[DFT-r2SCAN] PrMo2Si2C [P4/mmm]: λ at the reflectance dip = 450 nm, dip reflectivity R_dip = 45 %
[DFT-r2SCAN] YAu2Si2 [P4/nmm]: Vzz(Y) = 3.00 ×10²¹ V/m², quadrupole asymmetry parameter for yttrium = 0.00
[PBEsol+D3] K2TeI2Br2 [Fmmm]: VRH shear modulus G = 6.61 GPa, VRH-averaged elastic modulus E = 17.12 GPa, frequency of the highest optical mode at Γ in the computed cell = 173.8 cm^-1, alloy formation enthalpy from the I4/mmm parent compounds K2TeI4 and K2TeBr4 = -13.77 meV per atom, polycrystalline Poisson's ratio ν (Hill average) = 0.296, polycrystalline P-wave velocity = 2.392 km s⁻¹
[Ziman's formula (on r2SCAN's electron-phonon coupling, with PBEsol's spin-orbit correction)] Ta5As4 [I4/m]: r2SCAN phonon-limited temperature coefficient of resistivity α at 300 K with any correction for spin-orbit coupling = 0.363 % per K